formula, space group, method, result
BaAg2, P6/mmm, r²SCAN, cell volume 89.22 Å³; number of formula units Z 1
BaPdAl, P4/nmm, r²SCAN+rVV10, cell volume 163.8 Å³; number of formula units Z 2; volume per atom 27.30 Å³
chalcopyrite AgGaS₂, I4̄2d, GGA-PBE, cell volume 353.6 Å³; number of atoms in the cell 16; volume per atom 22.10 Å³
CeIn3, Pm-3m, HSE06+D3, cell volume 98.88 Å³; number of formula units Z 1
Ni2Ge3O8, C2/m, r²SCAN, cell volume 264.1 Å³; number of atoms in the cell 26; volume per atom 10.16 Å³
ordered In₀.₄Al₀.₆P, I4̄m2, GFN1-xTB (tight binding), cell volume (20 atoms) 467.7 Å³
AuCu₂AsSe₄, P4̄2m, PBE+D4, cell volume (Z = 1) 183.4 Å³
Hf₂TiCoV₄Ge₄, Amm2, HSE, cell volume (Z = 2) 369.6 Å³; volume per atom 15.40 Å³